Simulation summary

Within r2SCAN+U+rVV10 shifted to the HSE06 gap, RbPbMnBr5 (space group C2/c) is found to have a refractive index (589 nm, nearly ⊥ bc plane) of 1.92, a refractive index n along [010] at λ = 589 nm of 1.95 and a refractive index n for 589 nm light polarised at 8° to the c axis of 1.97.

Within HSE06+SOC, holes in orthorhombic Y2TiO5 is found to have a Seebeck coefficient S at T = 600 K and doping concentration 1e+18 cm⁻³ of 746 uV/K, a Seebeck coefficient S at T = 600 K and doping concentration 1e+19 cm⁻³ of 548 uV/K, a Seebeck coefficient S at T = 600 K and doping concentration 1e+20 cm⁻³ of 349 uV/K and a Seebeck coefficient S at T = 600 K and doping concentration 1e+21 cm⁻³ of 149 uV/K.

Within r2SCAN+rVV10, SrPTe3 (space group P21/c) is found to have a formation energy relative to the convex hull of 32 meV atom⁻¹, a cohesive energy Ec of 3.38 eV per atom, a mass per unit volume of 5.08 g cm⁻³ and a formation energy per atom including spin-orbit coupling of -0.781 eV per atom.

Li3CeU3Se8 (space group R-3m) was studied in hybrid DFT (HSE06), where its computed energy gap equals 0.00 eV.

Within r2SCAN+rVV10, Ag4Sb3Te8 (space group C2/m) is found to have a total DOS at the Fermi energy calculated with SOC of 0.43 per eV per atom.

Au4SnSb (space group C2/m) was studied in hybrid DFT (HSE06) (remark: without LO-TO splitting), where its highest-frequency Γ mode without LO–TO splitting equals 112 cm⁻¹.

HgCN2 (space group P21/c) (-1.5% (001) biaxial strain) was studied in DD-r2SCANH, where its computed min. direct gap equals 3.855 eV and its median of the optical transition energies equals 8.351 eV.

SrMgNiGe2 (space group I-4m2) was studied in DFT (r2SCAN), where its real part of the dielectric function at 633 nm equals 5.7 and its Im(ε) at 633 nm equals 15.

Within r2SCAN+rVV10 shifted to the HSE06 gap, C22H16CoN14S2 (space group P-1) is found to have a lowest photon energy with direct absorption coefficient α_dir ≥ 1 μm⁻¹ of 4.35 eV, a computed energy difference ΔE (absorption onset minus band gap) of 0.89 eV, a lowest photon energy with direct absorption coefficient α_dir ≥ 10 μm⁻¹ of 4.56 eV, an α_direct at λ = 589 nm of 0.00 per μm and a η_max of an ideal 0.5 μm thick solar cell (direct transitions only) of 0.1 %.

MgCoCr4O8 (space group I-4m2) (T = 300 K) was studied in r2SCAN+U, where its median mean free path (MFP) of heat-conducting phonons equals 230 nm, its v_median of heat-carrying phonons equals 4.2 km/s and its median relaxation time τ of the heat carriers equals 47 ps.

Within r2SCAN with HSE06 band edges, Cu vacancy in 2H-CuInO2 (space group P63/mmc) is found to have an ε(0/−1) − Ev of 0.10 eV and an Ec − ε(0/−1) of 1.58 eV.

The silver interstitial (Ag_{i}) in zirconium-aluminum-oxygen glass (18.2 at.% Zr, 18.2 at.% Al and 63.6 at.% O) was studied in hybrid DFT (HSE06) (remark: this method missed its lab check; a learned potential made the glass; only 3 of 6 sites gave a value; often inside a band), where its std. dev. over sites, vertical level vs. VBM, +1 → +2 equals 0.04 eV.